AgZnN (F-43m)
functional: r2SCAN
unit cell volume (12 atoms): 160.6 Å³
volume per atom: 13.38 Å³